Simulation summary

Calculations on MgTaPt6 (space group P4/mmm) with SevenNet-0 (machine-learned potential) (remark: without LO-TO splitting) yield an ω_max(Γ) of 240 cm-1.

Calculations on Ta4W5 (space group No. 164) with GGA-PBEsol (remark: without LO-TO splitting) yield an ω_max(Γ) of 200 cm-1.